First-principles data

At the DFT (PBE) level, HT-clinoenstatite magnesium metasilicate shows a volume of the conventional unit cell (Z = 8) of 445.4 Å³.